Calculated properties

r²SCAN predicts that Y6AgIn in I4/mmm has a unit cell volume (16 atoms) of 469.8 Å³.
HSE06 predicts that tetragonal BeLi2Br4 in #121 has a unit cell volume (Z = 2) of 374.3 Å³ and a volume per atom of 26.74 Å³.
r2SCAN+U predicts that hexagonal SrMnWO6 in #182 has a unit cell volume of 240.5 Å³ and a number of atoms in the cell of 18.
PBEsol gives tetragonal Ti2RuAl in #123 a unit cell volume (Z = 1) of 59.58 Å³.
r²SCAN predicts that tetragonal Ba3Yb2O5Te in #123 has a unit cell volume of 225.8 Å³, a number of atoms in the cell of 11 and a volume per atom of 20.53 Å³.
r2SCAN+U+rVV10 predicts that monoclinic MnPO4 (manganese(III) phosphate) in #14 has a unit cell volume of 265.4 Å³ and a number of formula units Z of 4.
r2SCAN+D3(BJ) gives rhombohedral HfZrSnTe6 in #148 a unit cell volume (hexagonal axes, Z = 6) of 1716 Å³.
PBEsol+D3(BJ) predicts that monoclinic Li2MgGeO4 (lithium magnesium germanate) in #12 has a unit cell volume of 138.0 Å³ and a number of formula units Z of 2.
r²SCAN predicts that orthorhombic AgCu2GaS4 in #31 has a unit cell volume of 308.2 Å³, a number of atoms in the cell of 16 and a volume per atom of 19.26 Å³.
HSE06 predicts that Pb5HgSe6 in C2/m has a unit cell volume (24 atoms) of 683.2 Å³.
PET-OMAD-S (machine-learned potential) predicts that tetragonal MgHgSi2P4 in #82 has a unit cell volume of 332.1 Å³ and a number of atoms in the cell of 16.
PET-MAD-S 1.6 (machine-learned potential) gives rhombohedral TcAuF6 in #148 a unit cell volume (hexagonal axes) of 345.7 Å³ and a number of atoms in the cell of 24.